Within r²SCAN+rVV10, La2Bi7O14 [P1] is found to have a B/G ratio of 2.12, a longitudinal sound velocity of 2.91 km s⁻¹, a transverse acoustic velocity of 1.57 km s⁻¹, an average speed of sound of 1.75 km s⁻¹, a TD of 202 K and a theoretical minimum κL of 0.50 W m-1 K-1.

Within SevenNet-l3i5 (machine-learned potential), SrIrRhB2 [P2/c, no. 13] (2/2 superlattice) is found to have a V/N of 15.6 A^3/atom.